formula	symmetry	system	functional	remark	result
amorphous In60Sn40 oxide	-	-	r²SCAN+rVV10	a learned potential made the glass	phonon entropy S_ph (T = 300 K) 2.55 k_B per atom; zero-point vibrational energy 63.8 meV/atom
CFeMgNi2	P4/mmm, tetragonal	-1% uniaxial strain along [100]	PBEsol+DMFT	-	electronic specific heat coefficient 7.140 mJ/(mol K²)
CN3Nb4	Pmm2, orthorhombic	-	PBEsol+DMFT	-	electronic specific heat coefficient 8.880 mJ/(mol K²)
SnV7	I4/mmm, tetragonal	-	r²SCAN	-	hull distance 10 meV/atom; cohesive energy of the solid 4.56 eV per atom; DOS(E_F) 0.94 per eV per atom; bare Sommerfeld coefficient 17.68 mJ/(mol K²); density 6.82 g/cc; formation energy with SOC -0.064 eV per atom